First-principles data

(100) YRhB4 surface [Pbam], top layer B, then B and YRhB
functional: DFT (r2SCAN)
surface energy σ: 2.8 J m⁻²

MgHgS2 [P-4m2]
functional: DFT (r2SCAN)
lattice thermal conductivity along the most conductive direction at 300 K (BTE, r2SCAN): 3.07 W m⁻¹ K⁻¹

Ga6PAs5 [C2], (100) surface, 17.9 Å film
functional: PBEsol+D3(BJ)
remark: doubtful: it includes the strain energy of another functional's geometry
surface energy σ: 1.0 J m⁻²

Cs2NbBr4F2 [C2/m]
functional: hybrid DFT (HSE06)
computed E_gap: 2.6 eV